{"formula": "Sr2IrAuIn4", "sg": "Amm2", "xc": "PET-OMat-S (machine-learned potential)", "unit cell volume [Å³]": 409.2, "number of atoms in the cell": 16}
{"formula": "Al4AsS3", "sg": "I4/mmm", "xc": "TM", "unit cell volume [Å³]": 269.6, "number of formula units Z": 2}
{"formula": "ScIr6Al5", "sg": "Immm", "xc": "r²SCAN", "unit cell volume [Å³]": 333.6, "number of atoms in the cell": 24}
{"formula": "Ti2Si5", "sg": "P-1", "xc": "r²SCAN", "unit cell volume (Z = 10) [Å³]": 1039}
{"formula": "Zr3TaC2N2", "sg": "R-3m", "xc": "r²SCAN+D3(BJ)-ATM", "unit cell volume (hexagonal axes) [Å³]": 287.1, "number of atoms in the cell": 24, "volume per atom [Å³]": 11.96}
{"formula": "lanthanum lutetium oxide (LaLuO3)", "sg": "R-3", "xc": "HSE", "unit cell volume (hexagonal axes) [Å³]": 467.4, "number of atoms in the cell": 30}
{"formula": "PtAg5", "sg": "P-62m", "xc": "PET-OMAD-S (machine-learned potential)", "unit cell volume (6 atoms) [Å³]": 97.75}
{"formula": "ordered Hg0.6Zn0.4Te", "sg": "C2", "xc": "HSE", "unit cell volume (20 atoms) [Å³]": 652.1}
{"formula": "ScGa3Al2", "sg": "P-3m1", "xc": "MACE-MPA-0 (machine-learned potential)", "remark": "doubtful: it relaxed to a cell whose proportions differ from the given one's by over 8%", "unit cell volume [Å³]": 105.7, "number of formula units Z": 1}
{"formula": "MnAlSi2", "sg": "P21/m", "xc": "r²SCAN", "unit cell volume (16 atoms) [Å³]": 246.9}
{"formula": "AlB3N2P2", "sg": "Pmm2", "xc": "GGA-PBEsol", "unit cell volume [Å³]": 93.41, "number of atoms in the cell": 8}
{"formula": "Y2HfGeTe6", "sg": "C2/m", "xc": "r²SCAN+rVV10", "unit cell volume [Å³]": 648.6, "number of formula units Z": 2}
{"formula": "C2H11N9O8", "sg": "Cc", "xc": "r²SCAN+rVV10", "unit cell volume (Z = 4) [Å³]": 1039}
{"formula": "MgPd2In4", "sg": "P4/mmm", "xc": "r²SCAN", "unit cell volume (Z = 1) [Å³]": 141.7}
{"formula": "MnCu5", "sg": "Cmmm", "xc": "GGA-PBEsol", "unit cell volume [Å³]": 140.7, "number of formula units Z": 2}
{"formula": "ordered MoS1.5Se0.5", "sg": "Pm", "xc": "r²SCAN+rVV10", "unit cell volume [Å³]": 112.1, "number of atoms in the cell": 6}